Simulation summary

formula	space group	system	theory	remark	result
Li-Ho-Sn compound LiHoSn	P63mc	-	r2SCAN	-	maximum ρλ over the transport axes 70.4 ×10⁻¹⁶ Ω m²
Sn2O3	R-3	-	rev-vdW-DF2	-	formation energy -1.59 eV per atom
Zr-Pd-Au compound Zr2Pd3Au	P4mm	-	r2SCAN	-	Zr-4d N(E_F) per eV per Zr atom 0.44; Pd-4d N(E_F) per eV per Pd atom 0.076; Au-5d N(E_F) per eV per Au atom 0.031
rubidium barium neptunium oxide Rb3Ba2NpO6	C2/m	-	r2SCAN	-	shear modulus 27.7 GPa; Young's modulus of elasticity 71.6 GPa; Poisson ratio (ν) 0.29; mass density 5.88 g/cm^3; bulk modulus 55.3 GPa; universal anisotropy index A^U 0.69
barium platinum oxide BaPtO2	Cmcm	negative charge carriers (e⁻)	r2SCAN with spin–orbit coupling	The undoped crystal's own electrons and holes change the coefficient by 10 μV/K or more up to 10¹⁸ per cm³ at 900 K, and the second set's often at heavier doping and lower temperature too. Those values hang on the gap, and on giving electrons and holes the same relaxation time. r2SCAN usually makes a gap too narrow. HSE06 gives these bands a gap of 1.85 eV	S (600 K, doping 1e+18 cm⁻³) -532 μV/K; S (600 K, doping 1e+19 cm⁻³) -335 μV/K; S (600 K, doping 1e+20 cm⁻³) -155 μV/K; S (600 K, doping 1e+21 cm⁻³) -86 μV/K
ReW2S2Se4	P3m1	-	r2SCAN+rVV10	-	cell volume per atom 20.7 Å³ per atom
copper beryllium gallium selenide CuBeGaSe3	Cm	-	r2SCAN+rVV10	-	shear modulus 38 GPa; Young's modulus of elasticity 98 GPa
TaCoSi	Pnma	-	r2SCAN	-	imaginary part of the interband dielectric function at 0.5 eV 32; imaginary part of the interband dielectric function at 0.75 eV 28; imaginary part of the interband dielectric function at 1 eV 32; imaginary part of the interband dielectric function at 1.25 eV 40; imaginary part of the interband dielectric function at 1.5 eV 36; imaginary part of the interband dielectric function at 2 eV 24
ilmenite zinc metastannate	-	-	r2SCAN	-	B_0 170 GPa
In4Se3S	Cm	temperature: 300	r2SCAN+rVV10	-	max. principal κ_L (300 K, BTE, r2SCAN) 10.70 W/m-K; isotropic average of the lattice thermal conductivity tensor at 300 K without isotopic disorder (phonon Boltzmann equation, r2SCAN meta-GGA) 7.28 W/m-K; Γ_4ph/Γ_total of heat-carrying phonons at 300 K (r2SCAN, BTE) 15.0 %; κ-weighted median phonon MFP (r2SCAN, BTE, 300 K) 87.6 nm; κ_L along a at 300 K (BTE, r2SCAN) 1.63 W/m-K; κ_ph(300 K) parallel to b from the Peierls–Boltzmann equation at the r²SCAN level 10.70 W/m-K
NaGaSi2O6 clinopyroxene	-	-	r2SCAN	-	one-dimensional rms displacement of Na atoms at 0 K 0.064 Å; one-dimensional rms displacement of Ga atoms at 0 K 0.036 Å; one-dimensional rms displacement of Si atoms at 0 K 0.039 Å; one-dimensional rms displacement of O atoms at 0 K 0.054 Å
Zn4B6O13	I-43m	O vacancy defect (Vac_{O}), Wyckoff position 24g (0.14, 0.14, 0.42)	r2SCAN with HSE06 band edges	further charges may be stable	photoluminescence linewidth at 300 K for recombination of a valence-band hole with the defect in charge state 0 0.94 eV
SnWO4(100) (Pnna) with an Au(111) (Fm-3m) overlayer, fit 2	-	-	r2SCAN+rVV10	this method failed a lab check: work of separation	work per unit area to separate the interface into two free surfaces 0.583 J m-2
tantalum niobium carbide Ta4NbC4	I4/m	neutral C vacancy defect (Vac_{C}), C-rich	r2SCAN	-	defect formation enthalpy ΔH_f 1.54 eV
CsTa3O6(SeO3)2	P-3m1	-	r2SCAN with spin–orbit coupling	-	magnitude of the valence-band spin splitting 0.00 meV; linear-in-k valence-band spin-splitting parameter 0.00 eV Å; split-off gap in the conduction band 0.42 eV; conduction-band spin splitting 0.00 meV; CB spin-splitting coefficient α 0.00 eV Å
Pd-Pt-Zn compound PdPtZn2	Fm-3m	-	r2SCAN	-	first-neighbor distance r(Pd–Zn) 2.63 Å; first-neighbor distance r(Pt–Zn) 2.63 Å
Al5P4As	I-4	at 1.5 GPa	PBEsol	-	cell volume per atom 20.6 Å³ per atom
amorphous As45S55	-	-	r2SCAN+rVV10	a learned potential made the glass; this method failed its lab check; its conductivities tend to be low	harmonic (Allen-Feldman) thermal conductivity at 100 K 0.148 W/m-K; harmonic (Allen-Feldman) thermal conductivity at 150 K 0.165 W/m-K; harmonic (Allen-Feldman) thermal conductivity at 200 K 0.174 W/m-K; harmonic (Allen-Feldman) thermal conductivity at 250 K 0.179 W/m-K; harmonic (Allen-Feldman) thermal conductivity at 400 K 0.185 W/m-K; harmonic (Allen-Feldman) thermal conductivity at 500 K 0.187 W/m-K
InCr(BO3)2	R-3	-	r2SCAN+U shifted to the HSE06 gap	-	RI at 589 nm (polarization ⊥ c) 1.93; index of refraction for c-polarized light (589 nm) 1.83
Mg2P2Se6	R-3	at a temperature of 600 K	r2SCAN+rVV10	-	cubic anharmonic force as a percentage of the harmonic force at classical thermal displacements 23; four-phonon percentage of the total scattering rate of heat-carrying phonons 14; percentage of lattice thermal conductivity from wave-like tunnelling 6
Y-V-Pt compound Y2VPt9	P4/mmm	-	r2SCAN	metallic, and in good metals electrons carry most of the heat	K/G 2.42; P-wave velocity V_P 4.34 km/s; transverse elastic wave velocity v_t 2.24 km/s; v_m 2.51 km/s; characteristic Debye temperature Θ 294 K; κ_ph,min 0.76 W/m-K
amorphous 37.9Al2O3·55.2HfO2·6.9SrO	-	-	r2SCAN+rVV10	a learned potential made the glass	κ_min (Cahill-Pohl, 300 K) 1.1 W/m-K; glass-limit thermal conductivity from Cahill's formula for T ≫ Θ_D 1.2 W/m-K; longitudinal sound speed c_L 5.65 km/s; v_T 2.99 km/s
bismuth arsenide	R3m	-	r2SCAN+rVV10	-	CIELAB lightness 88; CIELAB a* -2; b* value -4; chroma in the CIE L*a*b* colour space 4
RaSiAs2	I-42d	-	r2SCAN+rVV10	-	electron band mass 0.44 m_e